Computed values

Compound; Symmetry; Method; Result
Cd4SeS3; R-3m; r²SCAN; "cell volume V (hexagonal axes) 502.3 Å³; number of formula units Z 3"
Sr2ZrSnO6; P4/mbm; MACE-MPA-0 (machine-learned potential); "cell volume V 280.6 Å³; number of atoms in the cell 20"
PtPdGeSi; P2_1/m; GGA-PBEsol; "cell volume V (Z = 2) 123.0 Å³; volume per atom 15.37 Å³"
AgGaSi3H2Cl3; C2/m; r²SCAN; "cell volume V (Z = 4) 820.4 Å³; volume per atom 20.51 Å³"